First-principles data

PBEsol predicts that a (101)-oriented tetragonal BaPtAu₂Ga₄ surface [P4/mmm] has a surface energy of 0.9 J/m².
r2SCAN predicts that a (111)-oriented orthorhombic Cr₃AlB₄ surface [Pmmm] has a surface energy of 2.4 J/m².
r2SCAN predicts that the (110) surface of Co2ZnGe [Fm-3m] (ending in Co2ZnGe over Co2ZnGe) has a surface energy of 1.5 J/m².
r2SCAN gives a (111)-oriented cubic TiTaTc₂ surface [Fm3̄m] a surface energy of 3.2 J/m².
LDA predicts that the (100) surface of GaHf6N3 [P21/m] has a surface energy of 2.0 J/m².
r2SCAN gives a (202̄1)-oriented hexagonal Pd₂Ge surface [P6̄2m] a surface energy of 1.3 J/m².
PBEsol gives the (10-10) surface of YPd2ZnGa2 [P-3m1] (11.0 Å film) a surface energy of 1.7 J/m².
PBEsol predicts that a (100)-oriented tetragonal Hg₃STe₂ surface [I4̄m2] (t_film = 6.7 Å) has a surface energy of 0.2 J/m².
BEEF-vdW predicts that the (110) surface of CoCuInBi [Pmc21] (12.9 Å film) (remark: doubtful: it includes the strain energy of another functional's geometry) has a surface energy of 0.7 J/m².
r2SCAN+rVV10 gives a (107)-oriented tetragonal Na₃In₂AlTe₆ surface [I4̄2d] a surface energy of 0.4 J/m².
r2SCAN+rVV10 predicts that a (001)-oriented monoclinic CuNbTe₂ surface [Pm] has a surface energy of 0.6 J/m².
r2SCAN gives the (021) surface of LaFe5P3 [Cmcm] a surface energy of 1.6 J/m².
r2SCAN+rVV10 gives a (100)-oriented sphalerite-type CdSe surface a surface energy of 0.6 J/m².
r2SCAN gives a (121)-oriented orthorhombic SrZrO₃ surface [Imma] a surface energy of 1.3 J/m².
r2SCAN predicts that a (001)-oriented triclinic Sc₄Nb₄F₂₇ surface [P1̄] has a surface energy of 0.5 J/m².
r2SCAN predicts that a (100)-oriented cubic CoZrF₆ surface has a surface energy of 0.4 J/m².